Calculated properties

At the r2SCAN level, Rh₃Zn₂Al in Cmmm shows a DOS at E_F of 0.33 per eV per atom.